1. Mn₆K₂O₇ in P4₂/mnm: PBE+U total spin moment 0.00 μB/formula unit
2. half-Heusler yttrium platinum bismuth: r2SCAN+rVV10 total spin moment 0.00 μB/formula unit
3. FePtNi6 in Fm-3m: WC (remark: another spin order may be lower) total spin moment 6.96 μB/formula unit
4. MgInO(PO4) in Pnnm: r2SCAN+rVV10 total spin moment 0.00 μB/formula unit
5. Ag2Cr3TaS8 in P1: r²SCAN total spin moment 0.00 μB/formula unit
6. titanium triselenide in P2₁/m: r2SCAN+D4 total spin moment 0.00 μB/formula unit
7. Fe₂Cs₃F₉ in P6₃/mmc: r2SCAN+U (remark: the magnetic order is undecided) total spin moment 10.00 μB/formula unit
8. W₃AlO₈ in P-1: r2SCAN+U total spin moment 0.00 μB/formula unit
9. Co₃Mn₂Dy in P6/mmm: r²SCAN (remark: 4f moments left out) total spin moment 11.17 μB/formula unit
10. GaCdAsS in R3m: r2SCAN+rVV10 total spin moment 0.00 μB/formula unit
11. InTl₂ in P2₁/m: optB86b-vdW total spin moment 0.00 μB/formula unit
12. TiSc₂N₃ in I4/mmm: r²SCAN total spin moment 0.00 μB/formula unit